Simulation summary

Crystal, Space group, Theory, Bulk elastic modulus [GPa]
BaNi3Si, P4/nmm, DFT (PBEsol), 97